r²SCAN run on wurtzite gallium mononitride, substitutional As on the N site complexed with substitutional Mg on the Ga site (remark: As_N–Mg_Ga can rearrange into a lower defect) finished: E(d = 3.23 Å) − E(nearest pair) for q = -1 (lowest found) = -0.44 eV, E(d = 3.73 Å) − E(nearest pair) for q = -1 (lowest found) = -0.26 eV, E(d = 3.74 Å) − E(nearest pair) for q = -1 (lowest found) = -0.23 eV, E(d = 4.54 Å) − E(nearest pair) for q = -1 (lowest found) = -0.18 eV